Computed values

- MnP2O7 in P-1: r2SCAN+U average volume of manganese atoms by Bader partitioning 6.5 Å3, average volume of phosphorus atoms by Bader partitioning 2.8 Å3, average volume of oxygen atoms by Bader partitioning 14.6 Å3
- MgPdTeO6 in P-31c: r2SCAN meta-GGA me* 3.10 m_0
- Ti2PtAl3(1 0 0) in Cmmm, 9.5 Å film: DFT-LDA computed band-gap energy 0.00 eV
- SmAgPb in P63mc: r2SCAN meta-GGA 11 component of the elastic stiffness tensor in Voigt notation 128 GPa, 12 component of the elastic stiffness tensor in Voigt notation 64.1 GPa, 13 component of the elastic stiffness tensor in Voigt notation 37.2 GPa, 33 component of the elastic stiffness tensor in Voigt notation 103 GPa, 44 component of the elastic stiffness tensor in Voigt notation 45.7 GPa
- AgBi(CO3)2 in C2/c: r2SCAN meta-GGA static k value 16.4
- K2FeO6I in Fm-3m: DFT (PBEsol) (remark: not the ground state; doubtful: the moment doesn't fit the electron count, so bands are partly filled on this k-mesh) largest local spin magnetic moment μ_spin 3.777 Bohr magnetons
- Ge (germanium), substitutional boron paired with substitutional boron (B_Ge–B_Ge): HSE06 hybrid DFT pairing energy (B_Ge′ + B_Ge′ -> (B_Ge–B_Ge)′′, > 0 is attractive) -0.73 eV
- Ni3Ru2Pt4 in C2/m: r2SCAN meta-GGA computed band-gap energy 0.00 eV
- KGd(CO3)2 in C2/c: r2SCAN meta-GGA convex hull distance ΔE_hull 0.0 meV/atom, crystal binding energy relative to isolated atoms 6.01 eV per atom, volumetric mass density 3.94 g/cm3
- Ag3CrO4F in P-43m: r2SCAN meta-GGA (remark: signs depend on the cell's orientation) piezoelectric strain tensor component d14 86.0 pC/N
- VFe3Pt4 in Pmma: r2SCAN meta-GGA V/N 14.0 Å^3/atom
- CaScNi2Al4 in Amm2: r2SCAN meta-GGA incompressibility 88 GPa
- Li3Y3VS8 in R-3m: r2SCAN meta-GGA E(VB) − E(VB−1) in the spin channel of the valence-band maximum 0.00 eV
- Sc4HfZr in C2/c: r2SCAN meta-GGA total spin moment (SOC included) 1.66 μB per formula unit
- a-Ta0.58Bi0.25Zn0.09Al0.08O2.035: r2SCAN+rVV10 (remark: a learned potential made the glass; this method failed its lab check; its conductivities tend to be low) Allen–Feldman thermal conductivity κAF at T = 100 K 0.337 W/(m·K), Allen–Feldman thermal conductivity κAF at T = 150 K 0.456 W/(m·K), Allen–Feldman thermal conductivity κAF at T = 200 K 0.545 W/(m·K), Allen–Feldman thermal conductivity κAF at T = 250 K 0.610 W/(m·K), Allen–Feldman thermal conductivity κAF at T = 400 K 0.719 W/(m·K), Allen–Feldman thermal conductivity κAF at T = 500 K 0.755 W/(m·K)
- GdRuO4 in P-1: r2SCAN meta-GGA rigidity modulus 68.7 GPa, modulus of elasticity in tension 181 GPa, Poisson coefficient 0.32, volumetric mass density 7.27 g/cm3, hydrostatic bulk modulus 160 GPa, universal anisotropy 0.91